First-principles data

- C3 Ge1 Si1 Sn5 in Cm, monoclinic: LAK density of states within about 0.4 eV of the Fermi level 0.068 states/eV per atom
- C$_{10}$H$_{13}$BrO$_{4}$S in P$\bar{1}$, triclinic: HSE06 calculated band gap 4.71 eV
- Ni2 Pt1 Sn4 in R$\bar{3}$m, rhombohedral: r2SCAN nearest neighbours (Ni–Sn) 2.58 Å, nearest neighbours (Ni–Pt) 2.64 Å
- LaNiCuGaSn in P4/nmm: r2SCAN states at the Fermi level per eV per atom of its element (Sn 5s) 0.041, states at the Fermi level per eV per atom of its element (Sn 5p) 0.30
- Nb2 O6 Sr1 in P$\bar{3}$1m, trigonal, oxygen 1s core state, reference: IrO2, in space group 136: r2SCAN binding energy from the valence band top 527.53 eV, binding energy shift -2.47 eV, initial state part of the shift -3.82 eV, screening part of the shift 1.35 eV
- Cs3 Np1 O6 Rb2 in C2/m, monoclinic: r²SCAN with spin–orbit coupling r2SCAN gap with the coupling 1.23 eV
- Br1 Ca1 O1 in C2/m, monoclinic: r²SCAN+D3(BJ) lowest optical phonon at the zone centre (negative if imaginary) 63.15 cm⁻¹
- B2 Cr2 Ir1 in Cmcm, orthorhombic: r2SCAN states at the Fermi level 0.38 per eV per atom
- Si-III, (110) slab, terminated by Si over 2 Si: r2SCAN surface energy 1.32 J/m² [observed: Si (Fd-3m): surface energy = 1.81 J/m² (single crystal, (110) face, double cantilever beam)]
- Mg6NiMnO8 in P4/mmm, at 600 K: r²SCAN+U median free path (heat carriers) 64 nm, median speed (heat carriers) 5.1 km/s, median lifetime (heat carriers) 14 ps
- Au1 Se1 in C2/m, monoclinic: PBE0 calculated band gap 1.56 eV [observed: band gap = 0.7 eV (β, bulk)]
- Br6 K1 Na2 Sc1 in R3, rhombohedral: r²SCAN+rVV10 mean electron effective mass 23.00 electron masses
- C12H18N2O2 in P21/c: r²SCAN+rVV10 field gradient Vzz (O) -14.1 ×10²¹ V/m², field gradient's asymmetry (O) 0.39, quadrupole coupling size (O) 8.70 MHz, highest NQR line (O) 2.54 MHz, field gradient Vzz (N) -8.12 ×10²¹ V/m², field gradient's asymmetry (N) 0.07
- Cu1 Mg1 Sb1 Se3 in P2$_{1}$/m, monoclinic: HSE06 calculated band gap with spin-orbit coupling 0.00 eV
- H1 Hg1 P1 Si1 in P3m1, trigonal: r²SCAN+rVV10 energy above hull 61 meV/atom, cohesive energy 2.89 eV/atom, density 5.22 g/cm³, formation energy with spin-orbit coupling -0.015 eV/atom
- O6 Ra1 Sb2 in P$\bar{3}$1m, trigonal: HSE06 calculated smallest direct gap 4.714 eV
- Pd7 Pt3 in C2/m, monoclinic, (100) slab, d$_{slab}$ = 6.9 Å: r2SCAN surface energy 1.96 J/m²
- Cl2 Hg3 Se2 in I2$_{1}$3, cubic, Hg interstitial: r²SCAN+rVV10 with HSE06 band edges (remark: further charges may be stable) transition level above valence band (+2/0) 2.06 eV, transition level below conduction band (+2/0) 0.83 eV
- Co4 Pd1 S5 in I$\bar{4}$, tetragonal, double counting: fixed, bands: pbesol, kelvin: 600: PBEsol+DMFT at 600 K with a fixed double counting, paramagnetic paramagnet's gap by DMFT 0.0 eV, mass enhancement by DMFT 1.35, electronic heat capacity coefficient γ by DMFT, per formula unit 27.9 mJ/(mol K²), paramagnet's largest lasting local moment along one axis by DMFT 0.22 μB, largest instantaneous local moment along one axis by DMFT 1.46 μB
- Ca1 P1 in P$\bar{6}$2m, hexagonal: r2SCAN electron Frohlich coupling 0.808, electron polaron binding 31 meV, electron polaron mass 0.39 m_e, hole Frohlich coupling 0.754, hole polaron binding 29 meV, hole polaron mass 0.59 m_e
- Al1 Mn1 Si1 in I4mm, tetragonal, Si vacancy, in the growth limit that most favours this defect: r²SCAN with HSE06 band edges (remark: further charges may be stable) formation energy with Fermi level in mid gap 2.34 eV
- Al on diamond(001): r²SCAN with HSE06 band edges (remark: this method failed its lab check) electron barrier 4.45 eV, hole barrier 0.85 eV [observed: Al on C (diamond): Schottky barrier for holes = 0.85 eV (hydrogen-terminated surface)]
- Sr2UAmO6 in P21/c: r²SCAN+U energy above hull 0.0 meV/atom, density 7.86 g/cm³
- Bi2 In4 S9 in P$\bar{3}$c1, trigonal, Sn substituting for In, 4d (1/3, 2/3, z) with z = 0.02, growth limit where the defect's ΔH$_{f}$ is lowest: r²SCAN with HSE06 band edges formation energy with Fermi level at valence band top (charge +1) -0.93 eV, formation energy with Fermi level at valence band top (charge -1) 1.89 eV